Simulation summary

Crystal; Symmetry; Theory; Result
rock-salt cadmium sulphide; -; DFT-LDA; "volume of the unit cell 156.0 Å³; number of formula units Z 4"
NaSiBO₄; P6₃, hexagonal; r2SCAN meta-GGA; "cell volume 571.2 Å³; number of formula units Z 8"
Pd₃Ge (palladium germanide); Pm-3m, cubic; HISS; volume of the unit cell (Z = 1) 58.47 Å³
YSc₂InN₄ (yttrium scandium indium nitride); Pmmm, orthorhombic; DFT (PBEsol); "volume of the conventional unit cell (Z = 1) 99.00 Å³; volume per atom 12.37 Å³"